Calculated properties

orthorhombic Cd2Zn2STe3 [Amm2] by DFT-r2SCAN => hole mass (harmonic mean over directions) 0.241 m_e
TaMoS4 [Pmma] by DFT-r2SCAN => net moment 0.00 μB/atom
trigonal CuCoGaF6 [P-31c], T = 300 K by r²SCAN+U => frequency below which heat is carried in 100 nm grains (50%) 60 cm-1, frequency below which heat is carried in 100 nm grains (90%) 259 cm-1
rhombohedral Tl2ZrBr6 [R-3], Cd_Tl, site fraction 1/8 by HLE17 => net spin moment of the cell 1 μB, largest spin moment on one atom 0.282 μB
TiMo15 [Cmmm] by DFT-r2SCAN => absorption of a small sphere in water (400 to 700 nm) 9.4 μm²/μm³, absorption of a small sphere in water (700 to 1350 nm) 4.0 μm²/μm³
orthorhombic Al2In2PAsSb2 [Fmm2], under uniaxial strain of +1% in the [100] direction by r²SCAN+D3(BJ) => volume 27.7 Å³/atom
tetragonal AgMg2GaS4 [I-42m], mobile electrons by HSE06 with spin–orbit coupling => Seebeck coefficient at 300 K (doping 1e+18 per cm³) -312 μV/K, Seebeck coefficient at 300 K (doping 1e+19 per cm³) -134 μV/K, Seebeck coefficient at 300 K (doping 1e+20 per cm³) -36 μV/K
triclinic RbIn2PuBr6 [P1] by r²SCAN+rVV10 => energy above hull 68 meV/atom, cohesive energy 3.30 eV/atom, density 4.60 g/cm³, formation energy with spin-orbit coupling -1.410 eV/atom
monoclinic ZrAs2O7 (zirconium pyroarsenate) [C2/c] by DFT-r2SCAN => vibrational free energy (50 K) 77 meV/atom, vibrational free energy (100 K) 75 meV/atom, vibrational free energy (200 K) 65 meV/atom, vibrational free energy (298 K) 49 meV/atom, vibrational free energy (600 K) -35 meV/atom, vibrational free energy (1000 K) -201 meV/atom
full-Heusler Co2VSn, (100) facet, terminated by half a layer of Co over VSn by DFT-r2SCAN => work function 4.28 eV
monoclinic YMg11Ni [C2/m] by DFT-r2SCAN => mean Bader charge (Y) 1.36 e, mean Bader charge (Mg) 0.82 e, mean Bader charge (Ni) -6.37 e
In0.125Ga0.875N/AlN on GaN(0001) by HSE06 with spin–orbit coupling (remark: this method failed a lab check: barrier for holes) => hole barrier from the first layer into the second 0.619 eV
SrLaAu2 [P4/mmm] by DFT-r2SCAN => colour CIELAB (L*) 84, colour CIELAB (a*) -10, colour CIELAB (b*) 38, colour CIELAB (C*) 39
monoclinic Zr4Pt4SiGe3 [Pm] by DFT (LDA) => calculated band gap 0.00 eV
kesterite silver zinc tin sulfide by HSE06 with spin–orbit coupling => undoped Seebeck coefficient (a, 900 K) -620 μV/K, undoped Seebeck coefficient (c, 900 K) -637 μV/K
orthorhombic LaIr2Al3 [Cmcm] by DFT-r2SCAN => density 9.06 g/cm³, energy above competing phases 11 meV/atom, cohesive energy 5.75 eV/atom, states at Fermi level 0.41 per eV per atom
monoclinic NiPtP4 [P2_1/c] by r²SCAN+rVV10 => volume 14.5 Å³/atom
HoCu4Ag [F-43m], (100) surface, ending in half a plane of Ag over 2 Cu by DFT-r2SCAN => work function 4.29 eV
La3FeAu [C2/m], (010) surface, 5.7 Å film by DFT-HSE06 (remark: doubtful: it includes the strain energy of another functional's geometry) => surface energy 1.00 J/m2
orthorhombic CsCuScF6 [Imma] by DFT-r2SCAN => electron density of states mass 11 m_e, effective density of conduction states at 300 K 9.2e+20 per cm³, distance to the next conduction band of its spin 3.18 eV, hole mass 8.4 m_e, hole density of states mass 10 m_e, effective density of valence states at 300 K 8.3e+20 per cm³
monoclinic C4H14Na2O9S4 [Pc] by r²SCAN+rVV10 => electron density of states mass 13 m_e, effective density of conduction states at 300 K 1.2e+21 per cm³, distance to the next conduction band 0.00 eV, hole mass 20 m_e, hole density of states mass 16 m_e, effective density of valence states at 300 K 1.7e+21 per cm³
tetragonal Ga3P2Sb [I-4m2] by DFT-PBEsol => lowest optical phonon at the zone centre (negative if imaginary) 60.51 cm⁻¹, mean lattice thermal conductivity at 300 K 22.59 W/(m K), lattice thermal conductivity across the c axis at 300 K 25.96 W/(m K), mean lattice thermal conductivity at 300 K with a single isotope of each element 23.43 W/(m K)
ThMn12-type titanium beryllide by PBE+D3 => volume 8.1 Å³/atom
Heusler Mn2VGa [Fm-3m] by rev-vdW-DF2 => energy of formation -0.24 eV/atom